Calculated properties

At the Boltzmann equation in r²SCAN level, AsCuGeS (Pca21, orthorhombic) (temperature: 300) shows a κl,avg at room temperature (r²SCAN) of 8.89 W/m·K, a lowest directional κL at room temperature (r2SCAN, phonon BTE) of 8.36 W/m·K, a ratio of maximum to minimum directional lattice thermal conductivity at room temperature from the Boltzmann transport equation with the r2SCAN functional of 1.10, a r2SCAN BTE mode-averaged phonon linewidth normalized by frequency at room temperature of 1.64 % and a coherence fraction κC/(κP + κC) at room temperature from r2SCAN BTE calculations of 1.79 %. At the Boltzmann equation in r²SCAN level, α-B6O (temperature: 300) shows a κl,avg at room temperature (r²SCAN) of 246.93 W/m·K, a lowest directional κL at room temperature (r2SCAN, phonon BTE) of 199.71 W/m·K, a ratio of maximum to minimum directional lattice thermal conductivity at room temperature from the Boltzmann transport equation with the r2SCAN functional of 1.35, a r2SCAN BTE mode-averaged phonon linewidth normalized by frequency at room temperature of 0.10 % and a coherence fraction κC/(κP + κC) at room temperature from r2SCAN BTE calculations of 0.00 %.